r2SCAN predicts that K3Mn2O8 (No. 166) (remark: the magnetic order is undecided) has a net magnetic moment μ of 0.1 μB/atom.